formula; space group; functional; remark; result
LuGdO3; #62; PBE; other calculations of this phase find no net moment; total magnetic moment per formula unit 7.0 μB
Fe(H2PO2)3; R-3; r²SCAN+rVV10; -; net magnetisation 0.00 μB per formula unit
LiInP; P63/mmc; HSE06; -; total magnetic moment 0.00 μB per formula unit
SnGa2V9; #47; r2SCAN; -; total magnetic moment per formula unit 0.00 μB
In5MgBa6; #65; r2SCAN; -; magnetic moment 0.00 μB/formula unit
NiPt8; #139; LDA; -; net magnetic moment 1.81 μB/formula unit
FeRbF6; #148; r2SCAN; other calculations of this phase find no net moment; net magnetisation 3.00 μB per formula unit
TiHfH3; #160; PBEsol; -; magnetic moment 0.00 μB per formula unit
Mg4VN4; P-43m; PBE; another spin order may be lower; total magnetic moment 1.00 μB/formula unit
NiAs-type ZrTe; -; r²SCAN+rVV10; -; total magnetic moment per formula unit 0.00 Bohr magnetons
LiCuAl5; P4/mmm; r2SCAN; -; net magnetic moment 0.00 μB/formula unit
VMn2Se4; #12; r2SCAN; -; net magnetic moment 11.00 μB per formula unit
Be2CuPt; #139; r2SCAN; -; total magnetic moment per formula unit 0.00 μB
Al4Cu9Ba; #140; r2SCAN; -; magnetic moment 0.00 μB/formula unit
InPt2Cr; #123; r2SCAN; -; total spin moment 0.00 μB/formula unit
Th2Ge; #140; r2SCAN; -; total magnetic moment per formula unit 0.00 μB
beta-FeB; -; LDA; -; magnetic moment per formula unit 1.07 μB
PtCo6Fe; #123; PBEsol; another spin order may be lower; magnetic moment 12.8 μB per formula unit
CuRh; #221; MS-B86bl; another spin order may be lower; magnetic moment per formula unit 1.02 μB
VCoP; P-62m; r2SCAN; -; magnetic moment per formula unit 0.00 μB
UCsF6; #148; PBEsol; -; total magnetic moment 1.00 μB/formula unit
Co3Pt2Mn; #12; PBEsol; another spin order may be lower; total magnetic moment 8.24 μB/formula unit
BiAuO2; Cmcm; r2SCAN; -; total magnetic moment 0.00 μB per formula unit
TiBi2O5; #36; r2SCAN; -; net moment per formula unit 0.00 μB
GaIr4Mn3; #47; HSE06; other calculations of this phase find no net moment; total spin moment per formula unit 11.40 μB
Ti3Lu2Rb2O10; #14; r2SCAN; -; magnetic moment 0.00 μB/formula unit
ZnF2; P-3m1; r²SCAN+rVV10; -; magnetic moment 0.00 μB per formula unit
Hg3TaF6; P-31m; r²SCAN+rVV10; -; total magnetic moment 0.00 μB per formula unit
CrMgCsF6; #74; r2SCAN; -; magnetic moment per formula unit 3.00 μB
Mo4LaNa3O12; #204; r2SCAN; -; magnetic moment 0.04 μB per formula unit
BiSn2Ba; #8; r2SCAN; -; total spin moment 0.00 μB/formula unit
Mn5O8; #12; PBE0; -; net magnetisation 0.00 μB per formula unit